First-principles data

Formula, Space group, Method, Result
C2N4TeS, Pc, r²SCAN+D4, volume of the unit cell 269.3 Å³; number of atoms in the cell 16
Ti5Hg3, Cmmm, r²SCAN, unit-cell volume 293.4 Å³; number of formula units Z 2
CsAuTe, Pmma, r²SCAN, unit cell volume (Z = 2) 246.0 Å³
Sr3Co2W2O12, P-4m2, r²SCAN, unit cell volume (19 atoms) 222.5 Å³
Zr3Rh4Sn2, P-62m, r²SCAN, unit cell volume 167.2 Å³; number of formula units Z 1
MgRu5, Pbcm, r²SCAN, unit-cell volume 1037 Å³; number of atoms in the cell 72
Fe2NiB, I-4, r²SCAN, unit cell volume 308.8 Å³; number of formula units Z 8; volume per atom 9.650 Å³
PbGeSi, Imma, PET-OMat-S (machine-learned potential), unit cell volume (12 atoms) 338.1 Å³
NaCa4Ti4NbSi5O25, P1, r²SCAN+U, cell volume (80 atoms) 932.8 Å³
ScRe5, C2/m, MACE-MPA-0 (machine-learned potential), unit cell volume (Z = 2) 185.8 Å³
V3B3C, Cmcm, PET-OMat-S (machine-learned potential), unit cell volume (Z = 4) 241.4 Å³
Lu5ScTaO12, P1, GGA-PBEsol, volume of the unit cell (Z = 1) 235.0 Å³
BiSbNb2O8, Cm, GGA-PBEsol, volume of the unit cell 330.1 Å³; number of atoms in the cell 24
V2CPb, P63/mmc, mBEEF, unit cell volume (8 atoms) 112.3 Å³
BaCa3S4, Cmmm, r²SCAN, cell volume 410.2 Å³; number of formula units Z 2
Al2B2P3Sb, P1, SevenNet-0 (machine-learned potential), cell volume (Z = 1) 139.7 Å³
triniobium germanide, Pm-3m, mBEEF, unit cell volume 67.04 Å³; number of formula units Z 1
CaF2-type platinum dialuminide, -, PET-MAD-S 1.6 (machine-learned potential), unit cell volume (12 atoms) 206.9 Å³; volume per atom 17.24 Å³
Ag3PuF8, C2/m, r²SCAN+U, volume of the unit cell (24 atoms) 344.9 Å³
InAuO, Cmme, GGA-PBEsol, cell volume 236.4 Å³; number of formula units Z 4
KAlF2Cl2, P4/mmm, r²SCAN-L, unit cell volume (Z = 1) 108.3 Å³
Li2PaF7, R3m, r²SCAN, cell volume (hexagonal axes) 601.8 Å³; number of atoms in the cell 30
HfZrSeS5, Pm, r²SCAN, unit cell volume 177.0 Å³; number of formula units Z 1
WRuIr2, I4/mmm, SOGGA, conventional cell volume (Z = 2) 112.7 Å³
SnGeTe2, P4/mmm, GGA-PBE, unit-cell volume 122.4 Å³; number of atoms in the cell 4; volume per atom 30.61 Å³
In3AlSe4, P3m1, MACE-MPA-0+D3(BJ) (machine-learned potential), unit cell volume 230.5 Å³; number of formula units Z 1
AlGe2O5(OH), Pmn21, r²SCAN, unit cell volume (Z = 4) 342.0 Å³
W5B21, P63/m, AM05, unit-cell volume (Z = 2) 436.8 Å³
InAl4Sb5, Cm, GGA-PBEsol, unit cell volume 603.1 Å³; number of atoms in the cell 20
InS, I4/mmm, r²SCAN, volume of the unit cell (Z = 4) 178.7 Å³
C9H10N2O4, P-1, r²SCAN+rVV10, unit cell volume 431.5 Å³; number of formula units Z 2; volume per atom 8.630 Å³
La3YIn4S12, Pm, MACE-MPA-0 (machine-learned potential), unit-cell volume (Z = 1) 469.0 Å³